Within r²SCAN+rVV10, MnPtNi4 [Cmmm] (remark: doubtful: it includes the strain energy of another functional's geometry) is found to have a heat of formation of -0.22 eV/atom.